formula; symmetry; case; functional; remark; result; expt.
MgHg3Te4; P-43m; Te vacancy; HSE06; further charges may be stable; "(+2/0) charge transition level above the VBM 0.68 eV; (+2/0) charge transition level below the CBM 0.09 eV"; -
Na3As-type rubidium antimonide; -; H interstitial defect (Hᵢ); HSE06; -; "(+1/0) charge transition level above the VBM 0.63 eV; (+1/0) charge transition level below the CBM 0.02 eV"; -
Bi₂MgO₄; C2/m; Sn on the Bi site (Sn_{Bi}); HSE06; -; "(+1/-1) charge transition level above the VBM 2.13 eV; (+1/-1) charge transition level below the CBM 1.10 eV"; -
ordered TiPtSn₀.₅Si₀.₅; Pm; Si vacancy (V_{Si}), site 1a at 0.25 0 0.24; r2SCAN with HSE06 band edges; further charges may be stable; "(-2/-3) charge transition level above the VBM 1.02 eV; (-2/-3) charge transition level below the CBM 0.42 eV; (-3/-4) charge transition level above the VBM 1.24 eV; (-3/-4) charge transition level below the CBM 0.20 eV"; -
AgGaSiSe₄; I-4; Ga vacancy (V_{Ga}); r2SCAN+rVV10 with HSE06 band edges; further charges may be stable; "(+2/+1) charge transition level above the VBM 0.26 eV; (+2/+1) charge transition level below the CBM 2.38 eV; (+1/-1) charge transition level above the VBM 0.40 eV; (+1/-1) charge transition level below the CBM 2.24 eV; (-2/-3) charge transition level above the VBM 1.58 eV; (-2/-3) charge transition level below the CBM 1.07 eV"; -
rock-salt CaSe; Fm-3m; F on Se's site; HSE06; -; "(+1/0) charge transition level above the VBM 2.86 eV; (+1/0) charge transition level below the CBM 0.11 eV"; -
zinc-blende gallium arsenide; -; O on the As site complexed with O on the As site (O_{As}–O_{As}); HSE06; the host may rearrange around O_As–O_As(0); "(+2/0) charge transition level above the VBM 0.26 eV; (+2/0) charge transition level below the CBM 1.08 eV"; -
monoclinic hafnium oxide; -; Si on the Hf site complexed with C on the O site (Si_{Hf}–C_{O}); r2SCAN; "C_O–Si_Hf(+6) has rearranged away from the named sites; C_O–Si_Hf(+6) may not be converged"; (+6/+4) charge transition level above the VBM 1.08 eV; -
HfGe₂O₆; C2/c; Al on the Hf site (Al_{Hf}); r2SCAN with HSE06 band edges; -; "(+1/0) charge transition level above the VBM 0.97 eV; (+1/0) charge transition level below the CBM 5.00 eV; (0/-1) charge transition level above the VBM 1.55 eV; (0/-1) charge transition level below the CBM 4.42 eV"; -
hexagonal lanthanum oxide; P-3m1; O vacancy complexed with Si on the La site (V_{O}–Si_{La}); r2SCAN; -; "(+3/+2) charge transition level above the VBM 3.03 eV; (+2/+1) charge transition level above the VBM 3.26 eV; (+1/-1) charge transition level above the VBM 3.93 eV"; -
BiInTeS₂; P2₁/m; Te vacancy (V_{Te}); r2SCAN+rVV10 with HSE06 band edges; further charges may be stable; "(+2/0) charge transition level above the VBM 0.85 eV; (+2/0) charge transition level below the CBM 0.76 eV"; -
DyMoO₄Cl; C2/m; Mg on the Dy site (Mg_{Dy}); HSE06; 4f levels left out; "(+1/0) charge transition level above the VBM 0.65 eV; (+1/0) charge transition level below the CBM 3.15 eV; (0/-1) charge transition level above the VBM 1.16 eV; (0/-1) charge transition level below the CBM 2.64 eV"; -
LiMg₄Os₂H₁₃; P6₃/mmc; Os self-interstitial (Osᵢ); HSE06; -; "(+4/+2) charge transition level above the VBM 0.71 eV; (+4/+2) charge transition level below the CBM 3.88 eV; (+2/0) charge transition level above the VBM 2.48 eV; (+2/0) charge transition level below the CBM 2.11 eV"; -
LiNb3O8; Cmcm; Li on Nb's site, site 4c at 0 0.26 0.25; r2SCAN with HSE06 band edges; -; "(0/-1) charge transition level above the VBM 2.32 eV; (0/-1) charge transition level below the CBM 1.83 eV"; -
Rb2AgAs3Se6; P21/c; As vacancy, site 4e at 0.39 0.16 0.51; HSE06; -; "(+1/-1) charge transition level above the VBM 0.98 eV; (+1/-1) charge transition level below the CBM 1.16 eV; (-1/-3) charge transition level above the VBM 1.59 eV; (-1/-3) charge transition level below the CBM 0.55 eV"; -
zinc-blende InSb; F-43m; Mg on In's site; DD-RSH-CAM; -; "(0/-1) charge transition level above the VBM 0.02 eV; (0/-1) charge transition level below the CBM 0.39 eV"; InSb (F-43m): defect level above the valence band = 0.0099 eV (for Mg, acceptor)
alpha-tin monosulfide; -; antisite Sn on the S sublattice (Sn_{S}); r2SCAN+rVV10 with HSE06 band edges; further charges may be stable; "(+4/+1) charge transition level above the VBM 0.20 eV; (+4/+1) charge transition level below the CBM 0.98 eV; (+1/0) charge transition level above the VBM 0.24 eV; (+1/0) charge transition level below the CBM 0.94 eV; (0/-1) charge transition level above the VBM 0.66 eV; (0/-1) charge transition level below the CBM 0.52 eV"; -
SrMgGe; Pnma; Li on the Sr site (Li_{Sr}); r2SCAN with HSE06 band edges; -; "(0/-1) charge transition level above the VBM 0.01 eV; (0/-1) charge transition level below the CBM 0.38 eV"; -
thorium nitride fluoride (ThNF); R-3m; F self-interstitial (Fᵢ); HSE06; -; "(0/-1) charge transition level above the VBM 0.04 eV; (0/-1) charge transition level below the CBM 3.24 eV"; -
lanthanum zirconate (La₂Zr₂O₇); C2/m; Zr self-interstitial (Zrᵢ); HSE06; -; "(+4/+3) charge transition level above the VBM 3.21 eV; (+4/+3) charge transition level below the CBM 2.43 eV; (+3/+2) charge transition level above the VBM 3.90 eV; (+3/+2) charge transition level below the CBM 1.74 eV; (+2/+1) charge transition level above the VBM 4.52 eV; (+2/+1) charge transition level below the CBM 1.11 eV"; -
chalcopyrite Ga₀.₅Al₀.₅As; -; Al vacancy (V_{Al}); r2SCAN with HSE06 band edges; further charges may be stable; "(+1/-1) charge transition level above the VBM 0.56 eV; (+1/-1) charge transition level below the CBM 1.51 eV; (-1/-2) charge transition level above the VBM 0.76 eV; (-1/-2) charge transition level below the CBM 1.32 eV; (-2/-3) charge transition level above the VBM 1.21 eV; (-2/-3) charge transition level below the CBM 0.86 eV"; -
alpha-quartz silica; P3₂21; Mg on the Si site complexed with F on the O site (Mg_{Si}–F_{O}); HSE06; -; "(0/-1) charge transition level above the VBM 1.94 eV; (0/-1) charge transition level below the CBM 5.84 eV"; -
amorphous O₆₆.₆₇Zr₁₆.₆₇Si₁₆.₆₇; -; electrons trapped by the film itself, mean over sites; r2SCAN; "the same calculation in HSE06 failed its lab check; a learned potential made the glass"; "(0/-1) charge transition level above the VBM 4.13 eV; (-1/-2) charge transition level above the VBM 4.35 eV; (0/-2) charge transition level above the VBM 4.24 eV"; -
C₂H₉BKN; P2₁/c; H vacancy (V_{H}), site 4e at 0.1 0.54 0.23; HSE06; further charges may be stable; "(+1/0) charge transition level above the VBM 2.61 eV; (+1/0) charge transition level below the CBM 2.41 eV; (0/-1) charge transition level above the VBM 4.52 eV; (0/-1) charge transition level below the CBM 0.50 eV"; -
ordered HgGe₀.₅Si₀.₅As₂; I-4; Hg vacancy (V_{Hg}), site 2c at 0 0.5 0.25; r2SCAN+rVV10 with HSE06 band edges; -; "(0/-1) charge transition level above the VBM 0.04 eV; (0/-1) charge transition level below the CBM 0.05 eV"; -
TbBi₂O₄Br; P4/mmm; antisite O on the Br sublattice (O_{Br}); r2SCAN with HSE06 band edges; "further charges may be stable; 4f levels left out"; "(+1/-1) charge transition level above the VBM 0.83 eV; (+1/-1) charge transition level below the CBM 1.45 eV"; -
wurtz-kesterite Ag₂CdSnS₄; -; Sb on the Sn site (Sb_{Sn}); HSE06; further charges may be stable; "(+1/-1) charge transition level above the VBM 1.20 eV; (+1/-1) charge transition level below the CBM 0.38 eV"; -
α-magnesium sulfate; -; C on the O site (C_{O}), site 8f at 0 0.25 0.06; HSE06; -; "(-1/-2) charge transition level above the VBM 5.28 eV; (-1/-2) charge transition level below the CBM 2.50 eV"; -
CaAs; P-62m; Sn on the As site (Sn_{As}), site 4h at 1/3 2/3 0.22; HSE06; further charges may be stable; "(+1/0) charge transition level above the VBM 0.12 eV; (+1/0) charge transition level below the CBM 0.27 eV"; -
alpha-Ga4GeO8; C2/m; Ge on Ga's site, site 4i at 0.46 0 0.28; r2SCAN with HSE06 band edges; -; (+1/-1) charge transition level above the VBM 3.82 eV; -
ordered CdGe₀.₅Si₀.₅P₂; I-4; Si vacancy (V_{Si}); r2SCAN with HSE06 band edges; -; "(-1/-2) charge transition level above the VBM 1.62 eV; (-1/-2) charge transition level below the CBM 0.46 eV; (-2/-4) charge transition level above the VBM 1.95 eV; (-2/-4) charge transition level below the CBM 0.13 eV"; -
Cu₃In₂GaSe₆; C2; antisite In on the Cu sublattice (In_{Cu}), site 2b at 0 0.25 0.5; r2SCAN with HSE06 band edges; further charges may be stable; "(+2/+1) charge transition level above the VBM 0.92 eV; (+2/+1) charge transition level below the CBM 0.03 eV; (+1/0) charge transition level above the VBM 0.94 eV; (+1/0) charge transition level below the CBM 0.01 eV"; -